With HSE06, we obtain for MgZr4P6O24 (Pc) a computed minimum direct band gap of 6.39 eV and a computed Eg^SOC of 6.36 eV. With r²SCAN+rVV10, we obtain for CuICl (P-1) a computed minimum direct band gap of 0.67 eV and a computed Eg^SOC of 0.47 eV.